First-principles data

Compound	Space group	Case	Theory	Result
cubic Pd2TiTl	Fm-3m, No. 225	double counting: fixed, bands: r2scan, kelvin: 600	r2SCAN+DMFT at 600 K with a fixed double counting	relative DMFT spectral weight of the magnetic ions at the poorer gap edge (taken as 0 for no gap or a gap set by a wide band) 0.00 %
Ni21Ga2B6	Fm-3m	-	r2SCAN with spin–orbit coupling	spin magnetization 0.08 T
tetragonal WNi9Sb2	P4/mmm, No. 123	-	HSE	calculated band gap Eg 0.00 eV
monoclinic Ti3Ga7	C2/m, No. 12	-	r²SCAN	ρλ figure of merit along the worst transport axis 18.6 ×10⁻¹⁶ Ω m²
cubic Sc3Ni6Zn2	Im-3m, No. 229	-	r²SCAN	mean Bader basin volume V_Bader of Sc 13.3 Å³; mean Bader basin volume V_Bader of Ni 13.8 Å³; mean Bader basin volume V_Bader of Zn 16.6 Å³
monoclinic Li2Tl3NpS6	C2/m, No. 12	-	r²SCAN	E above hull 155 meV atom⁻¹; crystal binding energy relative to isolated atoms 3.53 eV atom⁻¹; theoretical density 6.23 g/cm3
vacancy-ordered double perovskite Cs2WCl6	-	-	r2SCAN+U+rVV10	band gap pressure coefficient -54.6 meV/GPa; calculated band-gap deformation potential dE_g/d ln V 0.88 eV; calculated direct band gap deformation potential ∂Eg,dir/∂ln V 0.55 eV; logarithmic volume derivative of the magnetic moment 0.03; bulk modulus under hydrostatic loading 16.1 GPa
tetragonal Y5Ru3	P4/mmm, No. 123	-	r²SCAN	modulus of rigidity (G) 32 GPa; Young's modulus E 82 GPa